{"formula": "NaCeVF6", "sg": "P-31c, #163", "xc": "r2SCAN+U", "gap to the next-higher conduction band in the same spin channel [eV]": 0.00, "effective hole mass for density of states calculations [m0]": 49, "Nv at 300 K [per cm³]": 8.5e+21, "ΔE to next VB (same spin) [eV]": 0.01}